With N12, we obtain for half-Heusler HfCoBi a lowest optical phonon at the zone centre (negative if imaginary) of 152.1 cm⁻¹, a mean electronic relative permittivity of 20.80, a long-wavelength refractive index (mean over directions) of 4.561 and a birefringence (extraordinary less ordinary index) of 0.000.
Calculations on Mo₃SSe₅ (P3m1) with r2SCAN+rVV10 yield a lowest optical phonon at the zone centre (negative if imaginary) of 18.08 cm⁻¹.
With GGA-PBEsol, we obtain for In3Al2P4Sb (Imm2) (-0.8% uniaxial strain along [100]) a lowest optical phonon at the zone centre (negative if imaginary) of 39.54 cm⁻¹.
Calculations on Ta₅W (P4/mmm) with GGA-PBEsol yield a lowest optical phonon at the zone centre (negative if imaginary) of 55.59 cm⁻¹.